Calculated properties

* Ti2AlC MAX phase [P63/mmc], dilute In solute: r2SCAN meta-GGA (remark: it replaces Al; with a chemical potential of -0.83 eV for the replaced atom) heat of solution from its element -0.77 eV